Crystal & Space group & Method & Remark & Result \\
\hline
scandium bromide & #162 & r2SCAN+D4 & - & unit cell volume (8 atoms) 246.2 Å³; volume per atom 30.78 Å³ \\
AlIn$_3$PAs$_3$ & #6 & DFT-PBEsol & - & unit cell volume 208.0 Å³; number of formula units Z 1; volume per atom 26.00 Å³ \\
AgCuHgSiSe$_4$ & #82 & DFT-PBEsol & - & volume of the unit cell (Z = 2) 377.1 Å³; volume per atom 23.57 Å³ \\
Mg$_3$RhAl$_3$Si$_2$ & #189 & DFT-r2SCAN & - & volume of the unit cell (9 atoms) 152.4 Å³ \\
Na$_3$LaCl$_6$ & #148 & r2SCAN+D3(BJ) & - & volume of the conventional unit cell (hexagonal axes) 826.6 Å³; number of atoms in the cell 30 \\
blue gold (AuIn$_2$) & - & revTPSS & - & unit cell volume (Z = 4) 279.6 Å³; volume per atom 23.30 Å³ \\
HgCd$_2$ZnO$_4$ & #156 & DFT-PBEsol & - & unit cell volume (8 atoms) 121.8 Å³; volume per atom 15.23 Å³ \\
Cu2ZnGeSeS3 & Cm & DFT-r2SCAN & - & unit-cell volume 308.5 Å³; number of formula units Z 2 \\
AlV3S6 & P-1 & DFT-r2SCAN & - & unit cell volume (Z = 1) 177.0 Å³ \\
Mo$_2$PtSe$_2$Te$_4$ & #156 & rev-vdW-DF2 & - & unit cell volume 219.1 Å³; number of atoms in the cell 9 \\
WMo$_3$ & #12 & DFT-r2SCAN & - & unit cell volume 252.2 Å³; number of atoms in the cell 16; volume per atom 15.76 Å³ \\
RhGa$_3$ & #136 & DFT-PBEsol & - & unit cell volume (Z = 4) 273.8 Å³; volume per atom 17.11 Å³ \\
BaMgAu2 & R-3m & HSE03 & - & volume of the conventional unit cell (hexagonal axes, 12 atoms) 329.5 Å³ \\
aluminum monosulfide & #58 & DFT-r2SCAN & - & unit-cell volume (Z = 4) 185.7 Å³ \\
Ba$_2$ScAgSi$_2$ & #115 & r2SCAN+rVV10 & - & volume of the conventional unit cell 163.6 Å³; number of formula units Z 1 \\
PbSi$_5$C$_5$Sn & #156 & MACE-MPA-0 (machine-learned potential) & - & cell volume V (Z = 1) 171.5 Å³ \\
Na$_2$SnMg$_2$Te$_4$ & #12 & DFT-HSE06 & - & conventional cell volume 582.4 Å³; number of formula units Z 2 \\
Sc$_2$ZrO & #194 & OFR2 & - & volume of the conventional unit cell (Z = 2) 136.8 Å³ \\
V3Ta5 & P4/mmm & PET-OMat-S (machine-learned potential) & - & unit-cell volume 132.2 Å³; number of formula units Z 1 \\
TaCu$_2$Al$_5$ & #139 & DFT-PBEsol & - & unit-cell volume (Z = 2) 229.5 Å³ \\
CuHgCo$_2$S$_4$ & #10 & DFT-PBEsol & - & cell volume (8 atoms) 132.2 Å³; volume per atom 16.52 Å³ \\
BiCuW$_2$O$_8$ & #2 & DFT-HSE06 & - & unit cell volume 162.0 Å³; number of formula units Z 1 \\
MgZnO$_2$ & #156 & SevenNet-l3i5+D3(BJ) (machine-learned potential) & - & cell volume V 48.13 Å³; number of formula units Z 1 \\
CdI2-type hafnium disulfide & - & BEEF-vdW & - & cell volume (Z = 1) 72.47 Å³ \\
RbAcMo$_2$O$_8$ & #12 & DFT-r2SCAN & - & unit cell volume 426.2 Å³; number of atoms in the cell 24 \\
cesium monosilicide & #142 & DFT-r2SCAN & - & cell volume (Z = 32) 2420 Å³; volume per atom 37.81 Å³ \\
Gd3Ga5O12 & Ia-3d & revPBE+D3 & - & volume of the conventional unit cell 1922 Å³; number of formula units Z 8 \\
γ-H$_4$NBr & #129 & r2SCAN+D3(BJ) & - & unit cell volume 129.9 Å³; number of formula units Z 2 \\
Hf$_2$FeSi & #59 & MACE-MPA-0 (machine-learned potential) & - & unit cell volume 133.8 Å³; number of atoms in the cell 8 \\
RhCuAl$_3$ & #164 & SevenNet-l3i5 (machine-learned potential) & - & cell volume 154.5 Å³; number of formula units Z 2 \\
ZnCdSn2O6 & R3 & DFT-PBEsol & - & conventional cell volume (hexagonal axes) 366.1 Å³; number of formula units Z 3 \\
Mn$_3$FeHg$_2$Al$_2$ & #69 & DFT-r2SCAN & doubtful & volume of the unit cell (32 atoms) 504.2 Å³ \\